Task: estimate the r2SCAN result for W2Ru5Ir (Amm2).
Answer: unit-cell volume 225.6 Å³, number of formula units Z 2 and volume per atom 14.10 Å³

Task: estimate the r2SCAN result for SnSiC2 (P63mc).
Answer: unit-cell volume 105.4 Å³, number of atoms in the cell 8 and volume per atom 13.17 Å³

Q: What does HSE06 give for Nb2ZrCr (Cmmm)?
A: The unit-cell volume (Z = 2) is 140.1 Å³.

Task: estimate the r2SCAN result for Hf5CrRu4 (Pmma).
Answer: unit-cell volume 338.6 Å³ and number of formula units Z 2

Task: estimate the r2SCAN result for NaTlFe2S4 (C2) (remark: doubtful: it relaxed to a cell whose proportions differ from the given one's by over 8%).
Answer: unit-cell volume (16 atoms) 379.3 Å³

Q: What does PET-OMat-S (machine-learned potential) give for W4Al3 (I4/mmm)?
A: The unit-cell volume is 219.6 Å³ and the number of formula units Z is 2.

Task: estimate the PET-MAD-S 1.6 (machine-learned potential) result for Cu2In2Sn (P-3m1).
Answer: unit-cell volume (Z = 1) 99.64 Å³ and volume per atom 19.93 Å³

Q: What does rev-vdW-DF2 give for SnGe2Se3 (P21/m)?
A: The unit-cell volume is 304.4 Å³ and the number of formula units Z is 2.

Q: What does HSE06 give for stannite Cu2ZnSiTe4?
A: The unit-cell volume (16 atoms) is 430.1 Å³.

Task: estimate the r²SCAN+D3(BJ)-ATM result for In3AlAs4 (I-42m).
Answer: unit-cell volume 425.8 Å³, number of formula units Z 2 and volume per atom 26.61 Å³

Task: estimate the r2SCAN result for AgCd2AlSe4 (I-42m).
Answer: unit-cell volume (16 atoms) 427.0 Å³

Task: estimate the r2SCAN result for Ca3AuSn2 (P4/mmm).
Answer: unit-cell volume 159.0 Å³ and number of atoms in the cell 6

Q: What does r2SCAN give for Cu2GaAlSe4 (I-4)?
A: The unit-cell volume is 347.4 Å³ and the number of formula units Z is 2.

Task: estimate the LDA result for diamond-cubic germanium (Fd-3m).
Answer: unit-cell volume (8 atoms) 182.3 Å³

Task: estimate the r²SCAN+rVV10 result for AgZn2InTe4 (I-42m).
Answer: unit-cell volume (Z = 2) 490.9 Å³ and volume per atom 30.68 Å³

Task: estimate the PBEsol result for dicalcium stannide (P63/mmc).
Answer: unit-cell volume (6 atoms) 174.3 Å³

Q: What does r2SCAN give for VSi (Cmmm)?
A: The unit-cell volume (4 atoms) is 50.81 Å³.

Task: estimate the B1WC result for trilithium phosphate (P-43m).
Answer: unit-cell volume 122.7 Å³ and number of formula units Z 1

Q: What does r2SCAN give for Zr6NiAl2 (P-62m)?
A: The unit-cell volume (Z = 1) is 182.7 Å³.

Q: What does PBEsol give for B1 indium(III) nitride?
A: The unit-cell volume is 99.95 Å³, the number of atoms in the cell is 8 and the volume per atom is 12.49 Å³.

Task: estimate the PET-OMat-S+D3(BJ) (machine-learned potential) result for MgVI4 (P2/m).
Answer: unit-cell volume (Z = 1) 190.7 Å³ and volume per atom 31.78 Å³

Task: estimate the LDA+U result for MgNbVO2F8 (Cm).
Answer: unit-cell volume 347.5 Å³ and number of formula units Z 2

Task: estimate the optB86b-vdW result for Cr7Ge (Pm-3).
Answer: unit-cell volume 93.19 Å³ and number of atoms in the cell 8

Q: What does PBEsol give for CaRuRhC2 (I-4m2)?
A: The unit-cell volume is 137.1 Å³ and the number of formula units Z is 2.